LDA predicts that Na2CdGe [F-43m] has a unit cell volume (Z = 4) of 318.1 Å³ and a volume per atom of 19.88 Å³. r2SCAN gives W5Mo3 [Pm] a unit cell volume of 128.4 Å³ and a number of formula units Z of 1. HSE06 predicts that Na3TaO4 [P-43n] has a unit-cell volume (16 atoms) of 239.2 Å³. vdW-DF3-opt2 predicts that Nb3Au [Pm-3n] has a unit-cell volume of 140.8 Å³ and a number of formula units Z of 2. LDA gives Ti5Cu3 [Im-3m] a unit-cell volume (16 atoms) of 222.9 Å³. r2SCAN gives Pt2SbTe3 [P-1] a cell volume of 303.0 Å³, a number of formula units Z of 2 and a volume per atom of 25.25 Å³. vdW-DF3-opt1 predicts that Pb4As2ClBr [P2/m] has a volume of the unit cell of 234.4 Å³ and a number of formula units Z of 1. PBE+D3(BJ) predicts that rock salt CsCl has a cell volume V of 337.8 Å³ and a number of atoms in the cell of 8. r2SCAN predicts that BaTeS3 [Pnma] has a conventional cell volume of 582.0 Å³ and a number of atoms in the cell of 20. PBEsol gives NbBSi2 [R3m] a volume of the unit cell (hexagonal axes) of 163.5 Å³ and a number of atoms in the cell of 12. r2SCAN predicts that Ni2SbTe2 [P6_3mc] has a unit cell volume of 855.6 Å³ and a number of atoms in the cell of 40. mBEEF predicts that CaNb2Ru3 [P4/mmm] has a unit-cell volume of 103.3 Å³ and a number of atoms in the cell of 6. r2SCAN predicts that In4Al2NSb5 [Pm] has a unit-cell volume of 351.6 Å³ and a number of atoms in the cell of 12. MACE-MPA-0 (machine-learned potential) gives Li2ZnSiS2Se2 [C2] a unit cell volume of 338.7 Å³ and a number of atoms in the cell of 16. PET-OMat-S (machine-learned potential) predicts that scheelite-type YVO4 [I4_1/a] has a cell volume V (24 atoms) of 292.3 Å³. r2SCAN predicts that Ag2HgI4 [P-42m] has a conventional cell volume of 269.1 Å³ and a number of atoms in the cell of 7. r2SCAN gives La2ZrN3 [P-3m1] a cell volume V (6 atoms) of 95.04 Å³. PET-OMat-S (machine-learned potential) gives ZnSc2S4 thiospinel a unit cell volume (Z = 8) of 1174 Å³ and a volume per atom of 20.96 Å³. PBEsol gives HfGe2 [Cmcm] a conventional cell volume (Z = 4) of 208.4 Å³. PBE gives zinc blende GaAs a cell volume of 191.9 Å³ and a number of formula units Z of 4. r2SCAN gives Ir2ZrGa [I4/mmm] a unit cell volume of 126.4 Å³ and a number of formula units Z of 2. PBEsol predicts that FePt2Au [R-3m] has a cell volume V (hexagonal axes) of 177.8 Å³ and a number of formula units Z of 3. r2SCAN gives kesterite-type Cu2ZnSnS4 a unit-cell volume (16 atoms) of 317.9 Å³. HSE06 gives ScPtAl [P-62m] a conventional cell volume (9 atoms) of 156.9 Å³.